DFT results

We ran GGA-PBEsol on Cr2Hf2C3 [R3m, No. 160] (-1% (10-10) biaxial strain) (remark: doubtful: the average over energy may be far from the value at the Fermi level itself, and can even change the other way) and found that its N(E) within ~0.2 eV of EF is 0.303 states/eV per atom.